Simulation summary

| Compound | Symmetry | Method | Result |
|---|---|---|---|
| MnFe | Pm-3m, No. 221 | DFT-r2SCAN | unit-cell volume 23.58 Å³; number of atoms in the cell 2 |
| W3MoTe8 | Pmm2 | rev-vdW-DF2 | unit-cell volume 305.3 Å³; number of atoms in the cell 12; volume per atom 25.44 Å³ |
| Al₂Ga | I4/mmm, No. 139 | revPBE | unit-cell volume 104.0 Å³; number of atoms in the cell 6 |
| AuMgYO₃ | P3m1, No. 156 | DFT-r2SCAN | unit-cell volume 177.7 Å³; number of formula units Z 2 |
| RhLaTe | Pnma, No. 62 | DFT-PBE | unit-cell volume 298.0 Å³; number of formula units Z 4 |
| BaPbTi2O6 | Pmm2 | DFT-PBE | unit-cell volume 140.3 Å³; number of formula units Z 1 |
| NaVO(PO4) | P21/c | r²SCAN+U | unit-cell volume 351.7 Å³; number of atoms in the cell 32; volume per atom 10.99 Å³ |
| Na8Al6Si6O25 | R3 | DFT-HSE06 | unit-cell volume (hexagonal axes, Z = 3) 2091 Å³ |
| C10H2Br2O2S2 | C2/c | rVV10 | unit-cell volume 2066 Å³; number of formula units Z 8; volume per atom 14.35 Å³ |
| SnSb2Se3S | Pnma | r²SCAN+rVV10 | unit-cell volume (28 atoms) 752.1 Å³ |
| GeSc₂Te₄ | I-4m2, No. 119 | SevenNet-l3i5 (machine-learned potential) | unit-cell volume (Z = 2) 411.6 Å³; volume per atom 29.40 Å³ |
| AlNaSi | P4/nmm, No. 129 | DFT (LDA) | unit-cell volume (Z = 2) 119.0 Å³ |
| InCu₃SrSe₄ | Ama2, No. 40 | DFT-PBEsol | unit-cell volume 804.7 Å³; number of atoms in the cell 36 |
| Ir₃V | P6₃/mmc, No. 194 | DFT-r2SCAN | unit-cell volume (Z = 2) 110.2 Å³ |
| NiC₂N₂S₂ | C2/m, No. 12 | rev-vdW-DF2 | unit-cell volume (Z = 2) 217.5 Å³; volume per atom 15.54 Å³ |
| SnHf₂S₆ | P-3m1, No. 164 | PET-MAD-S 1.6+D3(BJ) (machine-learned potential) | unit-cell volume (9 atoms) 203.5 Å³ |
| Bi₂O₅Te | P1, No. 1 | r²SCAN+rVV10 | unit-cell volume (Z = 4) 519.4 Å³ |
| Zn₅STe₄ | R3m, No. 160 | DFT (LDA) | unit-cell volume (hexagonal axes) 760.7 Å³; number of formula units Z 3 |
| potassium metaniobate | R-3, No. 148 | DFT-r2SCAN | unit-cell volume (hexagonal axes) 456.0 Å³; number of formula units Z 6; volume per atom 15.20 Å³ |
| Ba | Im-3m | DFT (LDA) | unit-cell volume (2 atoms) 99.47 Å³; volume per atom 49.74 Å³ |
| hcp platinum | P6₃/mmc, No. 194 | DFT-r2SCAN | unit-cell volume (2 atoms) 30.81 Å³; volume per atom 15.40 Å³ |
| BiZnAg | C2/m, No. 12 | DFT-PBEsol | unit-cell volume 261.1 Å³; number of formula units Z 4 |
| Sc₄Sb₃Se | Pm-3m, No. 221 | SCAN+rVV10 | unit-cell volume (8 atoms) 191.2 Å³ |
| Ga₃PAs₂ | Cc, No. 9 | DFT-PBEsol | unit-cell volume (24 atoms) 522.1 Å³ |